PbInNpBr6 (space group #163) by r²SCAN+U -> average volume per atom 39.5 Å³/atom
Sr4O3F2 (space group C2/m) by r2SCAN meta-GGA -> electron effective mass at 14° from [101] 0.43 m0, effective mass of electrons in the plane perpendicular to that direction 0.61 m0
CsAgZrTe2S (space group #11), elements: metals by r²SCAN+rVV10 (remark: another defect is cheaper) -> lowest E_f (antisite pair) 1.90 eV
WC-type NbN (space group #187) by r2SCAN meta-GGA -> total magnetic moment per atom 0.00 μB/atom